Calculated properties

Pb2BiTaO6 (space group Pmna) was studied in MACE-MPA-0 (machine-learned potential), where its unit cell volume equals 314.8 Å³, its number of formula units Z equals 2 and its volume per atom equals 15.74 Å³.

Within PBEsol, GaIn₂N₅Sc₂ (space group Immm) is found to have a unit cell volume of 228.5 Å³ and a number of formula units Z of 2.

Sn6SbAs7 (space group R-3) was studied in r2SCAN, where its unit cell volume (hexagonal axes, 42 atoms) equals 1004 Å³.

Cs₄F₅In (space group I4) was studied in r2SCAN-L, where its unit cell volume equals 508.4 Å³ and its number of atoms in the cell equals 20.

Al₂Cu (space group P-3m1) was studied in r2SCAN, where its unit cell volume (Z = 1) equals 42.77 Å³.

Within r2SCAN+U, Ni2FeF7 (space group P-1) is found to have a unit cell volume of 226.8 Å³ and a number of atoms in the cell of 20.

Within r2SCAN, CaLaRh2In4 (space group Amm2) is found to have a unit cell volume of 363.2 Å³, a number of formula units Z of 2 and a volume per atom of 22.70 Å³.

Within r2SCAN, CrO₆SrTi (space group P-1) is found to have a unit cell volume (72 atoms) of 965.5 Å³ and a volume per atom of 13.41 Å³.

Mo4ZnB4 (space group P-4m2) was studied in r2SCAN, where its unit cell volume (18 atoms) equals 193.0 Å³ and its volume per atom equals 10.72 Å³.

Within r2SCAN+U, Ba₂F₁₁RbV₂ (space group I4/mmm) is found to have a unit cell volume (32 atoms) of 542.7 Å³.

Within rSCAN, CO₆Si₂ (space group C222) is found to have a unit cell volume of 206.5 Å³ and a number of atoms in the cell of 18.

InPt₇ (space group Fm-3m) was studied in HISS, where its unit cell volume (32 atoms) equals 494.2 Å³.

Zr3MoSi2Ge2 (space group Pmm2) was studied in PBEsol, where its unit cell volume (Z = 1) equals 138.7 Å³.

HgSe₂Zn (space group P-4m2) was studied in Stillinger-Weber (force field), where its unit cell volume (4 atoms) equals 101.3 Å³ and its volume per atom equals 25.32 Å³.

Within r2SCAN, α-BeH2 (space group Ibam) is found to have a unit cell volume (Z = 12) of 282.6 Å³.

HfN₂Zr (space group P-6m2) was studied in PBE, where its unit cell volume equals 47.72 Å³ and its number of formula units Z equals 1.

Nb4Co (space group Fmmm) was studied in PBEsol, where its unit cell volume (20 atoms) equals 320.1 Å³ and its volume per atom equals 16.01 Å³.

Within rSCAN, Au₇Ge (space group Fm-3m) is found to have a unit cell volume of 570.6 Å³ and a number of atoms in the cell of 32.

CuPt-ordered AlInP₂ (space group R3m) was studied in SevenNet-l3i5 (machine-learned potential), where its unit cell volume (hexagonal axes) equals 281.2 Å³, its number of atoms in the cell equals 12 and its volume per atom equals 23.44 Å³.

AgAu (space group C2/m) was studied in EAM (force field), where its unit cell volume (4 atoms) equals 67.01 Å³ and its volume per atom equals 16.75 Å³.

KRbRuO2Cl4 (space group I-4m2) was studied in MACE-MPA-0 (machine-learned potential), where its unit cell volume equals 522.4 Å³ and its number of atoms in the cell equals 18.

Within PBEsol, CN₂Sc₆ (space group C2/m) is found to have a unit cell volume (18 atoms) of 288.6 Å³.

CN₂Ti₉Zn₃ (space group P-3m1) was studied in HSE06, where its unit cell volume equals 205.9 Å³ and its number of formula units Z equals 1.

AuPt (space group R-3m) was studied in r2SCAN, where its unit cell volume (hexagonal axes) equals 97.86 Å³ and its number of atoms in the cell equals 6.

Within r2SCAN, FePd₇ (space group I4/mmm) is found to have a unit cell volume (Z = 2) of 234.6 Å³.

CuScSeS (space group C2/m) was studied in HSE06, where its unit cell volume (16 atoms) equals 318.6 Å³.

Within PET-OMat-S (machine-learned potential), CoGa₂Hf (space group Cmcm) is found to have a unit cell volume (16 atoms) of 245.5 Å³.

Al₃As₆BGa₂ (space group P3m1) was studied in PBE, where its unit cell volume (12 atoms) equals 264.8 Å³.

Within PBE, hexagonal H₃O₃Pr is found to have a unit cell volume (14 atoms) of 138.3 Å³.

Within r2SCAN+D3(BJ), beta-O (remark: doubtful: the pseudopotential, basis or grid may have caused an error) is found to have a unit cell volume (hexagonal axes) of 104.1 Å³ and a number of atoms in the cell of 6.

Within r2SCAN, InIrLa₂ (space group Cmcm) is found to have a unit cell volume of 465.3 Å³, a number of formula units Z of 4 and a volume per atom of 29.08 Å³.

Rb2CdSnTe4 (space group I-42m) was studied in HSE06, where its unit cell volume (16 atoms) equals 604.2 Å³.